| Compound | Space group | Functional | Result |
|---|---|---|---|
| Ca2Cu3GaGe4 | P-4m2 | r2SCAN | Cu–Ge nearest-neighbor distance 2.39 Å; Ga–Ge nearest-neighbor distance 2.54 Å; Ca–Cu nearest-neighbor distance 3.11 Å |
| Sc3AuGa5 | P-62m | r2SCAN | Ga–Ga nearest-neighbor distance 2.54 Å; Au–Ga nearest-neighbor distance 2.67 Å; Sc–Au nearest-neighbor distance 2.83 Å |
| Sr2CaAg4Zn3 | P-4m2 | r2SCAN | Ag–Zn nearest-neighbor distance 2.61 Å; Ca–Ag nearest-neighbor distance 2.96 Å; Sr–Zn nearest-neighbor distance 3.39 Å |
| Mg2Rh2Ge | Immm | r2SCAN | Rh–Ge nearest-neighbor distance 2.38 Å; Mg–Rh nearest-neighbor distance 2.80 Å |